r²SCAN+rVV10 shifted to the HSE06 gap run on Tl5Te2Br (space group I4/mcm) finished: RI (long-wavelength limit) = 3.62, electronic dielectric constant = 13.1, n at 589 nm = 4.87, double refraction at long wavelengths = 0.007, Δn at 589 nm = 0.029, direct absorption onset at α = 1 μm⁻¹ = 1.25 eV
r²SCAN+rVV10 run on non-crystalline 25.2La2O3-18.7Sc2O3-33.1TiO2-23ZrO2 (mol%) (remark: a learned potential made the glass) finished: Cahill-Watson-Pohl minimum thermal conductivity at T = 300 K = 0.95 W/mK, Cahill–Pohl κ_min in the high-temperature limit = 1.1 W/mK, compressional wave velocity = 5.51 km s⁻¹, S-wave velocity = 2.78 km s⁻¹